{"formula": "LuMgNO", "sg": "P4/mmm", "xc": "GGA-PBEsol", "elastic stiffness c13 [GPa]": 88.54, "elastic stiffness c33 [GPa]": 371.0, "elastic stiffness c44 [GPa]": 132.1, "ν_VRH": 0.190, "longitudinal sound velocity vl (polycrystalline) [km/s]": 6.481, "transverse sound velocity vt of the polycrystalline aggregate [km/s]": 4.008}
{"formula": "ScPt2Zn", "sg": "P4/mmm", "xc": "GGA-PBEsol", "elastic stiffness c13 [GPa]": 115.1, "elastic stiffness c33 [GPa]": 336.7, "elastic stiffness c44 [GPa]": 64.08, "isotropically averaged Drude plasma energy [eV]": 5.433, "ħω_p,ab [eV]": 6.439, "intraband plasma frequency ωp (E ∥ c) [eV]": 2.373}
{"formula": "InSbSSe2", "sg": "P3m1", "xc": "rVV10", "elastic stiffness c13 [GPa]": 20.14, "elastic stiffness c33 [GPa]": 48.08, "elastic stiffness c44 [GPa]": 8.70, "ν_VRH": 0.361}
{"formula": "Ba2AgAs", "sg": "R-3m", "xc": "HSE", "elastic stiffness c13 [GPa]": 12.49, "elastic stiffness c33 [GPa]": 23.98, "elastic stiffness c44 [GPa]": 12.45, "ν_VRH": 0.254, "longitudinal sound velocity vl (polycrystalline) [km/s]": 2.735, "transverse sound velocity vt of the polycrystalline aggregate [km/s]": 1.571}
{"formula": "Sr3STe2", "sg": "P-3m1", "xc": "GGA-PBEsol", "elastic stiffness c13 [GPa]": 28.77, "elastic stiffness c33 [GPa]": 64.54, "elastic stiffness c44 [GPa]": 34.14, "ν_VRH": 0.244, "longitudinal sound velocity vl (polycrystalline) [km/s]": 3.978, "transverse sound velocity vt of the polycrystalline aggregate [km/s]": 2.316}
{"formula": "ZnIn2PbCl6", "sg": "R3", "xc": "GGA-PBEsol", "elastic stiffness c13 [GPa]": 21.86, "elastic stiffness c33 [GPa]": 20.22, "elastic stiffness c44 [GPa]": 6.21, "ν_VRH": 0.414, "longitudinal sound velocity vl (polycrystalline) [km/s]": 2.668, "transverse sound velocity vt of the polycrystalline aggregate [km/s]": 1.024}
{"formula": "PbZnTe2", "sg": "R3m", "xc": "rVV10", "elastic stiffness c13 [GPa]": 13.90, "elastic stiffness c33 [GPa]": 28.03, "elastic stiffness c44 [GPa]": 5.92, "ν_VRH": 0.317}
{"formula": "NaScAg2Cl6", "sg": "R3", "xc": "GGA-PBEsol", "elastic stiffness c13 [GPa]": 27.53, "elastic stiffness c33 [GPa]": 41.92, "elastic stiffness c44 [GPa]": 9.01, "ν_VRH": 0.389, "longitudinal sound velocity vl (polycrystalline) [km/s]": 3.562, "transverse sound velocity vt of the polycrystalline aggregate [km/s]": 1.516}
{"formula": "BaPd2Sb", "sg": "R-3m", "xc": "GGA-PBEsol", "elastic stiffness c13 [GPa]": 30.01, "elastic stiffness c33 [GPa]": 84.35, "elastic stiffness c44 [GPa]": 13.23, "isotropically averaged Drude plasma energy [eV]": 4.639, "ħω_p,ab [eV]": 5.635, "intraband plasma frequency ωp (E ∥ c) [eV]": 1.035}
{"formula": "TiSiC2", "sg": "R3m", "xc": "GGA-PBEsol", "elastic stiffness c13 [GPa]": 101.6, "elastic stiffness c33 [GPa]": 372.0, "elastic stiffness c44 [GPa]": 24.10, "ν_VRH": 0.347}
{"formula": "BaPb2Te3", "sg": "P-3m1", "xc": "LDA", "elastic stiffness c13 [GPa]": 36.63, "elastic stiffness c33 [GPa]": 63.43, "elastic stiffness c44 [GPa]": 40.33, "ν_VRH": 0.277, "longitudinal sound velocity vl (polycrystalline) [km/s]": 3.200, "transverse sound velocity vt of the polycrystalline aggregate [km/s]": 1.778}
{"formula": "Co8Ga", "sg": "I4/mmm", "xc": "r²SCAN", "elastic stiffness c13 [GPa]": 163.1, "elastic stiffness c33 [GPa]": 252.3, "elastic stiffness c44 [GPa]": 143.4, "largest local spin magnetic moment μ_spin [μ_B]": 1.860, "ν_VRH": 0.303, "longitudinal sound velocity vl (polycrystalline) [km/s]": 5.917}
{"formula": "Nb2In", "sg": "I4/mmm", "xc": "GGA-PBEsol", "elastic stiffness c13 [GPa]": 100.9, "elastic stiffness c33 [GPa]": 191.0, "elastic stiffness c44 [GPa]": 85.01, "ν_VRH": 0.299, "longitudinal sound velocity vl (polycrystalline) [km/s]": 5.147, "transverse sound velocity vt of the polycrystalline aggregate [km/s]": 2.756}
{"formula": "hcp Y", "sg": "P63/mmc", "lab value": "C13 = 21 GPa (hcp, single crystal, 300 K)", "xc": "vdW-DF-cx", "elastic stiffness c13 [GPa]": 22.8}
{"formula": "SrGe2Te3", "sg": "P-3m1", "xc": "r²SCAN", "elastic stiffness c13 [GPa]": 31.77, "elastic stiffness c33 [GPa]": 80.03, "elastic stiffness c44 [GPa]": 45.58, "ν_VRH": 0.211, "longitudinal sound velocity vl (polycrystalline) [km/s]": 3.955, "transverse sound velocity vt of the polycrystalline aggregate [km/s]": 2.393}
{"formula": "Zr2WAl", "sg": "P4/mmm", "xc": "r²SCAN", "elastic stiffness c13 [GPa]": 97.89, "elastic stiffness c33 [GPa]": 178.9, "elastic stiffness c44 [GPa]": 65.02, "ν_VRH": 0.304, "longitudinal sound velocity vl (polycrystalline) [km/s]": 5.014, "transverse sound velocity vt of the polycrystalline aggregate [km/s]": 2.663}
{"formula": "PdBaAs", "sg": "P-6m2", "xc": "LDA", "elastic stiffness c13 [GPa]": 41.84, "elastic stiffness c33 [GPa]": 97.01, "elastic stiffness c44 [GPa]": 27.54, "ν_VRH": 0.330, "longitudinal sound velocity vl (polycrystalline) [km/s]": 3.955, "transverse sound velocity vt of the polycrystalline aggregate [km/s]": 1.994}
{"formula": "ordered Sr0.5Ca0.5Se0.5Te0.5", "sg": "R3m", "xc": "GGA-PBEsol", "elastic stiffness c13 [GPa]": 29.58, "elastic stiffness c33 [GPa]": 70.00, "elastic stiffness c44 [GPa]": 35.06, "ν_VRH": 0.239, "longitudinal sound velocity vl (polycrystalline) [km/s]": 4.153, "transverse sound velocity vt of the polycrystalline aggregate [km/s]": 2.431}
{"formula": "BaHfTa2O8", "sg": "P-3m1", "xc": "r²SCAN", "elastic stiffness c13 [GPa]": 32.08, "elastic stiffness c33 [GPa]": 89.19, "elastic stiffness c44 [GPa]": 21.56, "ν_VRH": 0.329, "longitudinal sound velocity vl (polycrystalline) [km/s]": 4.008, "transverse sound velocity vt of the polycrystalline aggregate [km/s]": 2.025}
{"formula": "Cs2SeN2", "sg": "R-3m", "xc": "GGA-PBEsol", "elastic stiffness c13 [GPa]": 6.02, "elastic stiffness c33 [GPa]": 39.30, "elastic stiffness c44 [GPa]": 8.62, "ν_VRH": 0.251, "longitudinal sound velocity vl (polycrystalline) [km/s]": 2.546, "transverse sound velocity vt of the polycrystalline aggregate [km/s]": 1.468}
{"formula": "Ir2InPb", "sg": "P4/mmm", "xc": "vdW-DF-cx", "elastic stiffness c13 [GPa]": 151.5, "elastic stiffness c33 [GPa]": 240.2, "elastic stiffness c44 [GPa]": 42.41, "ν_VRH": 0.373, "longitudinal sound velocity vl (polycrystalline) [km/s]": 3.786, "transverse sound velocity vt of the polycrystalline aggregate [km/s]": 1.702}
{"formula": "Ga2SiTe", "sg": "I-42d", "xc": "GGA-PBEsol", "elastic stiffness c13 [GPa]": 41.52, "elastic stiffness c33 [GPa]": 88.88, "elastic stiffness c44 [GPa]": 39.49, "ν_VRH": 0.266, "longitudinal sound velocity vl (polycrystalline) [km/s]": 4.561, "transverse sound velocity vt of the polycrystalline aggregate [km/s]": 2.575}